Simulation summary

[r2SCAN] Al2 Ge1 La2 S8 in Cmc2₁, at 300 K: phonon thermal conductivity (κ_ph) = 1.9 W/m·K, lattice thermal conductivity without isotope scattering = 1.9 W/m·K, κ_ph with boundary scattering for 100 nm grains = 1.3 W/m·K, lattice contribution to the thermal diffusivity = 1.2 mm²/s, volumetric heat capacity at constant volume = 1.60 MJ/(m³ K), heat-capacity-weighted mean anharmonic linewidth relative to frequency (%) = 1.7
[r2SCAN+SOC] Cu3 S2 Te2 V1 in Cmm2, mobile holes (h⁺) (remark: The undoped crystal's own electrons and holes change the coefficient by 10 μV/K or more up to 10¹⁸ per cm³ at 600 K and up to 10¹⁹ at 900 K, and the second set's often at heavier doping and lower temperature too. Those values hang on the gap, and on giving electrons and holes the same relaxation time. r2SCAN usually makes a gap too narrow): S at carrier concentration 1e+18 cm⁻³ and T = 600 K = 498 uV/K, S at carrier concentration 1e+19 cm⁻³ and T = 600 K = 330 uV/K, S at carrier concentration 1e+20 cm⁻³ and T = 600 K = 170 uV/K, S at carrier concentration 1e+21 cm⁻³ and T = 600 K = 84 uV/K
[PET-MAD-S 1.6 (machine-learned potential)] In1 Ru3 Sc2 in Cmmm: min. optical phonon freq. at Γ (imag. as negative) = 83.62 cm⁻¹
[r2SCAN+D4] Ge1 Te2 in P3̄m1: density = 6.67 g cm⁻³, E_compound − E_competing phases = 107 meV atom⁻¹, D(E_F) = 0.50 per eV per atom